First-principles data

r²SCAN gives Y8NiAu2 in C2/m an elastic constant (C46) of 5.2 GPa.

r²SCAN predicts that SrMg11Rh in C2/m has an elastic constant (C11) of 69.2 GPa, an elastic constant (C12) of 27.4 GPa, an elastic constant (C13) of 24.2 GPa, an elastic constant (C22) of 66.6 GPa, an elastic constant (C23) of 37.3 GPa and an elastic constant (C33) of 62.3 GPa.

r²SCAN+rVV10 gives LiBrO₄·3H₂O in P6₃mc, hexagonal an elastic constant (C11) of 63.6 GPa, an elastic constant (C12) of 24.4 GPa, an elastic constant (C13) of 12.1 GPa, an elastic constant (C33) of 35.1 GPa and an elastic constant (C44) of 12.0 GPa.

r²SCAN predicts that MgNiGa₄ in Cmcm, orthorhombic has an elastic constant (C44) of 46.8 GPa, an elastic constant (C55) of 47.2 GPa and an elastic constant (C66) of 25.7 GPa.